Simulation summary

r²SCAN shifted to the HSE06 gap predicts that HoAl₃C₃ (#194) has an ordinary-ray index of refraction at a wavelength of 589 nm of 3.49 and a refractive index along the c axis at 589 nm of 4.05.
r²SCAN shifted to the HSE06 gap predicts that FrLi₃Cl₄ (#63) has a refractive index at 589 nm for light polarized along a of 1.70, a refractive index along the b axis at 589 nm of 1.69 and a refractive index along the c axis at 589 nm of 1.70.
r²SCAN+rVV10 shifted to the HSE06 gap gives Ba₃Ta₂Se₉ (#14) a refractive index n at 25° from [100] (λ = 589 nm) of 3.25, a refractive index along the b axis at 589 nm of 3.45 and a refractive index at 589 nm at 32° to the c axis of 4.00.
r²SCAN+rVV10 shifted to the HSE06 gap gives KTlS (#11) a refractive index at 589 nm at 40° to the c axis of 2.55, a refractive index along the b axis at 589 nm of 2.65 and a refractive index n at 16° from [100] (λ = 589 nm) of 2.74.
r²SCAN shifted to the HSE06 gap gives Rb₃CdPu₂O₉ (#8) a refractive index n at 21° from [100] (λ = 589 nm) of 2.32, a refractive index along the b axis at 589 nm of 2.41 and a refractive index at 589 nm at 22° to the c axis of 2.43.
r²SCAN+rVV10 shifted to the HSE06 gap gives Sr₂VS₄ (#34) a refractive index at 589 nm for light polarized along a of 1.56, a refractive index along the b axis at 589 nm of 1.44 and a refractive index along the c axis at 589 nm of 1.72.
r²SCAN shifted to the HSE06 gap gives cadmium tellurate (#13) a refractive index n at 17° from [100] (λ = 589 nm) of 2.02, a refractive index along the b axis at 589 nm of 2.06 and a refractive index at 589 nm at 22° to the c axis of 2.09.
r²SCAN+U shifted to the HSE06 gap gives Li₂FePuO₆ (#146) an ordinary-ray index of refraction at a wavelength of 589 nm of 2.80 and a refractive index along the c axis at 589 nm of 2.88.
r²SCAN+U shifted to the HSE06 gap gives Sn₅W₈O₂₂ (#176) an ordinary-ray index of refraction at a wavelength of 589 nm of 2.91 and a refractive index along the c axis at 589 nm of 2.93.
r²SCAN+rVV10 shifted to the HSE06 gap predicts that AuPuBr4 (C2/c) has a refractive index at 589 nm at 27° to the c axis of 1.88, a refractive index n at 22° from [010] (λ = 589 nm) of 1.90 and a refractive index n at 13° from [100] (λ = 589 nm) of 2.10.
r²SCAN+rVV10 shifted to the HSE06 gap gives BeHCl (Cmc21) a refractive index at 589 nm for light polarized along a of 1.78, a refractive index along the b axis at 589 nm of 1.72 and a refractive index along the c axis at 589 nm of 1.71.
r²SCAN shifted to the HSE06 gap + spin-orbit coupling predicts that TlPbI₂Cl (#63) has a refractive index at 589 nm for light polarized along a of 2.95, a refractive index along the b axis at 589 nm of 2.83 and a refractive index along the c axis at 589 nm of 2.52.